[GGA-PBEsol] Nb2VCr (C2): unit cell volume (8 atoms) = 118.7 Å³
[GGA-PBEsol] Ag8ScZn2 (C2/m): unit cell volume = 361.6 Å³, number of atoms in the cell = 22